Calculated properties

HSE06 + spin-orbit coupling gives a Ga$_{0.9375}$Al$_{0.0625}$Sb/InSb$_{0.0625}$As$_{0.9375}$ heterostructure, coherently strained to (001)-oriented GaSb a CBO (InSb0.0625As0.9375 relative to Ga0.9375Al0.0625Sb) of -0.908 eV, a VBO (Ga0.9375Al0.0625Sb relative to InSb0.0625As0.9375) of 0.477 eV, a calculated bandgap of Ga0.9375Al0.0625Sb of 0.640 eV and a calculated bandgap of InSb0.0625As0.9375 of 0.208 eV.